Simulation summary

With r²SCAN, we obtain for Sr₂Sn₃O₈ [C2/m] a 5s orbital population per Sn atom (occupied states) of 0.7, a tin 5s band centre (filled states only, valence band top at zero) of -5.70 eV, a 5p orbital population per Sn atom (occupied states) of 0.9, a tin 5p band centre (filled states only, valence band top at zero) of -3.14 eV, a 2p orbital population per O atom (occupied states) of 5.1 and an oxygen 2p band centre (filled states only, valence band top at zero) of -1.64 eV. Calculations on Mg₆ScS₈ [Fm-3m] with r²SCAN yield an ε″ (interband, 0.5 eV) of 13, an ε″ (interband, 0.75 eV) of 6.0, an ε″ (interband, 1 eV) of 2.6, an ε″ (interband, 1.25 eV) of 2.2, an ε″ (interband, 1.5 eV) of 0.63 and an ε″ (interband, 2 eV) of 0.25.